DFT results

formula & symmetry & system & method & result \\
\hline
HfPdZr & I4mm & - & DFT-r2SCAN & d_NN(Hf–Pd) 2.84 Å; d_NN(Zr–Pd) 2.94 Å \\
AsNNi2Y & Cmcm & - & DFT-r2SCAN & 400–700 nm absorption cross section per volume of a sphere in water in the small-particle limit 20 μm²/μm³; 700–1350 nm absorption cross section per volume of a sphere in water in the small-particle limit 7.9 μm²/μm³ \\
aluminum nitride & - & complex of Ti substituting for Al and Be substituting for Al & DFT-HSE06 & pair binding energy (E_F at the VBM, isolated defects minus complex) 0.09 eV; pair binding energy (E_F at midgap, isolated defects minus complex) 0.69 eV; pair binding energy (E_F at the CBM, isolated defects minus complex) -0.43 eV; pair binding energy (neutral defects, isolated defects minus complex) 3.24 eV \\
Na3Tl3CoF8 & R-3m & - & DFT-HSE06 & maximum magnitude of the atomic-sphere moment μ(Co) 2.66 Bohr magnetons \\
R-3c Ga2O3(0001) on R-3 ZnGeO3(0001) & - & - & r2SCAN+rVV10 & work of separation 2.09 J m-2; closest atomic contact across the interface 2.14 Å; interface dipole 0.608 eV \\
AsCaMg2Sb & P3m1 & - & r2SCAN+rVV10 & conduction-band effective mass parallel to the ab plane 0.27 m0; electron effective mass along c 2.1 m0 \\
ScGaO3 & Pnma & interstitial H & the study of a defect in DD-RSH-CAM (on r2SCAN+rVV10's structures) & depth of the hydrogen interstitial donor level below the conduction band edge, from DD-RSH-CAM 1.21 eV; DD-RSH-CAM acceptor transition level of the defect relative to the valence band maximum 5.67 eV; deepest defect level from the nearest band edge (DD-RSH-CAM) 1.21 eV \\
RbGa3F8 & P2/m & - & r2SCAN+rVV10 & volumetric mass density 3.22 g cm⁻³; energy relative to competing phases 131 meV per atom; cohesive energy per atom 4.13 eV/atom \\